Calculated properties

When As<sub>2</sub>CuPtSr (space group P4/nmm) is calculated with r²SCAN, the absolute value of the nuclear quadrupole coupling constant of copper is 0.479 MHz and the highest NQR transition frequency for Cu is 0.240 MHz.

When CaRb<sub>2</sub>S<sub>4</sub>Th (space group P2/m) is calculated with r2SCAN+rVV10, the absolute value of the nuclear quadrupole coupling constant of thorium is 1531 MHz and the highest NQR transition frequency for Th is 423 MHz.

When BiGaO<sub>6</sub>Sr<sub>2</sub> (space group P2<sub>1</sub>/c) is calculated with r²SCAN, the absolute value of the nuclear quadrupole coupling constant of bismuth is 23.2 MHz, the highest NQR transition frequency for Bi is 3.86 MHz, the electric field gradient V<sub>zz</sub> at Ga is 0.35 ×10²¹ V/m², the Ga-site field-gradient asymmetry parameter is 0.24, the absolute value of the nuclear quadrupole coupling constant of gallium is 1.43 MHz and the highest NQR transition frequency for Ga is 0.723 MHz.

When Sr3CaRhO6 (space group R-3c) is calculated with r²SCAN, the absolute value of the nuclear quadrupole coupling constant of calcium is 5.75 MHz, the highest NQR transition frequency for Ca is 1.23 MHz, the electric field gradient V<sub>zz</sub> at Rh is -16.8 ×10²¹ V/m², the Rh-site field-gradient asymmetry parameter is 0.20, the electric field gradient V<sub>zz</sub> at O is 9.36 ×10²¹ V/m² and the O-site field-gradient asymmetry parameter is 0.11.

We ran r²SCAN on Sc2CoSn2 (space group I41/amd) and found that its absolute value of the nuclear quadrupole coupling constant of cobalt is 35.8 MHz, its highest NQR transition frequency for Co is 7.66 MHz, its electric field gradient V<sub>zz</sub> at Sn is -15.1 ×10²¹ V/m² and its Sn-site field-gradient asymmetry parameter is 0.33.

When CuF<sub>6</sub>PdRb<sub>2</sub> (space group I4/mmm) is calculated with r2SCAN+U, the absolute value of the nuclear quadrupole coupling constant of copper is 122 MHz and the highest NQR transition frequency for Cu is 61.0 MHz.

We ran r²SCAN on GaIrNiTi (space group I-4m2) and found that its absolute value of the nuclear quadrupole coupling constant of nickel is 17.9 MHz, its highest NQR transition frequency for Ni is 8.95 MHz, its electric field gradient V<sub>zz</sub> at Ga is 2.19 ×10²¹ V/m², its Ga-site field-gradient asymmetry parameter is 0.00, its absolute value of the nuclear quadrupole coupling constant of gallium is 9.06 MHz and its highest NQR transition frequency for Ga is 4.53 MHz.

When InPSr (space group Pnma) is calculated with r2SCAN+rVV10, the absolute value of the nuclear quadrupole coupling constant of indium is 224 MHz, the highest NQR transition frequency for In is 36.8 MHz, the electric field gradient V<sub>zz</sub> at P is 6.87 ×10²¹ V/m² and the P-site field-gradient asymmetry parameter is 0.41.

We ran r²SCAN on BaCa<sub>2</sub>MoN<sub>4</sub> (space group Pbca) and found that its absolute value of the nuclear quadrupole coupling constant of molybdenum is 1.50 MHz and its highest NQR transition frequency for Mo is 0.438 MHz.

When Cl<sub>18</sub>GdKNb<sub>6</sub> (space group R3) is calculated with r2SCAN+rVV10, the absolute value of the nuclear quadrupole coupling constant of gadolinium is 29.9 MHz and the highest NQR transition frequency for Gd is 14.9 MHz.

We ran r2SCAN+rVV10 on C13H17BrClNO2 (space group P21) and found that its absolute value of the nuclear quadrupole coupling constant of bromine is 519 MHz, its highest NQR transition frequency for Br is 259 MHz, its electric field gradient V<sub>zz</sub> at Cl is 33.6 ×10²¹ V/m², its Cl-site field-gradient asymmetry parameter is 0.05, its absolute value of the nuclear quadrupole coupling constant of chlorine is 66.4 MHz and its highest NQR transition frequency for Cl is 33.2 MHz.

When AlCa<sub>2</sub>O<sub>6</sub>V (space group P2<sub>1</sub>/c) is calculated with r²SCAN, the absolute value of the nuclear quadrupole coupling constant of aluminum is 0.293 MHz, the highest NQR transition frequency for Al is 0.080 MHz, the electric field gradient V<sub>zz</sub> at V is -0.33 ×10²¹ V/m², the V-site field-gradient asymmetry parameter is 0.71, the absolute value of the nuclear quadrupole coupling constant of vanadium is 0.414 MHz and the highest NQR transition frequency for V is 0.084 MHz.